Computed values

| Compound | Symmetry | Case | Method | Remark | ΔE_f [eV] |
|---|---|---|---|---|---|
| SnCuZr | Pnma, orthorhombic | neutral Cu vacancy (V_Cu), Cu-rich | r²SCAN | - | 0.5 |
| AuPdPt2Mg4 | R-3m, rhombohedral | neutral Mg vacancy (V_Mg) (14-fold site), 32-atom cell, from the pure elements | TM | doubtful: it includes the strain energy of another functional's geometry | 2.9 |